First-principles data

Crystal  Space group  System  Method  Remark  Result
La4Se5S  Immm  -  r2SCAN+rVV10  -  energy above the convex hull 116 meV atom⁻¹; E_coh 5.62 eV per atom; mass density 5.24 g/cm3
SrInMoF6  P-31c  -  r2SCAN+U  -  calculated bandgap 3.39 eV
Ba3As2P  P-62m  electrons as charge carriers  r2SCAN with spin–orbit coupling  The undoped crystal's own electrons and holes change the coefficient by 10 μV/K or more up to 10¹⁸ per cm³ at 600 K and up to 10¹⁹ at 900 K, and the second set's often at heavier doping and lower temperature too. Those values hang on the gap, and on giving electrons and holes the same relaxation time. r2SCAN usually makes a gap too narrow. HSE06 gives these bands a gap of 0.91 eV  peak thermoelectric power factor per relaxation time at 300 K 4.7 ×10¹⁰ W/(m K² s); peak thermoelectric power factor per relaxation time at 600 K 16 ×10¹⁰ W/(m K² s); peak thermoelectric power factor per relaxation time at 900 K 29 ×10¹⁰ W/(m K² s)
TaCu2AgS4  P-42m  -  r2SCAN  -  energy above the convex hull 0.0 meV atom⁻¹; E_coh 4.49 eV per atom; mass density 4.93 g/cm3; SOC-corrected formation energy -0.681 eV per atom
ZnFe3Ti2  P63/mmc  -  r2SCAN  -  L* (CIELAB colour) 81; a* -1; CIELAB b* (+ yellow, − blue) 1; CIELAB chroma C* 2
WPtSrO6  P312  -  r2SCAN  -  dE_g/dP 5.8 meV/GPa; calculated hydrostatic deformation potential of the gap (dE_g/dlnV) -0.55 eV; calculated dE_g^dir/d ln V -0.58 eV; bulk modulus (K) 93.9 GPa
TlLi5O4  P42/nmc  -  r2SCAN  -  Vzz at the Tl nucleus 29.3 ×10²¹ V/m²; ηQ(Tl) 0.63
CoSc5  C2/m  (001) plane strained biaxially by -1%  r2SCAN  -  volume 21.4 A^3/atom
Ni3P (110) (I-4)/Au (100) (Fm-3m)  -  -  r2SCAN+rVV10  -  work of interfacial separation 2.55 J/m^2; shortest interatomic distance across the interface 2.55 Å; Φ(film) − Φ(substrate) -0.33 eV
Mn2Ca2O5  Cm  -  r2SCAN+U  -  3d orbital population per Mn atom (occupied states) 5.0; centre of gravity of the occupied Mn 3d states with respect to the Fermi energy -4.23 eV; 2p orbital population per O atom (occupied states) 5.2; centre of gravity of the occupied O 2p states with respect to the Fermi energy -3.86 eV
InNaCl3  P21  temperature: 900, bands: hse06, carriers: electrons, doping: 19  phonons at Γ and the response to a field (r2SCAN)  -  static dielectric constant εs (AMSET input) 16.5; effective polar phonon frequency in energy units 20 meV
RhGaMgO4  Imma  valence-band holes  r2SCAN with spin–orbit coupling  The undoped crystal's own electrons and holes change the coefficient by 10 μV/K or more up to 10¹⁸ per cm³ at 900 K, and the second set's often at heavier doping and lower temperature too. Those values hang on the gap, and on giving electrons and holes the same relaxation time. r2SCAN usually makes a gap too narrow. HSE06 gives these bands a gap of 2.60 eV  peak thermoelectric power factor per relaxation time at 300 K 5.6 ×10¹⁰ W/(m K² s); peak thermoelectric power factor per relaxation time at 600 K 15 ×10¹⁰ W/(m K² s); peak thermoelectric power factor per relaxation time at 900 K 23 ×10¹⁰ W/(m K² s)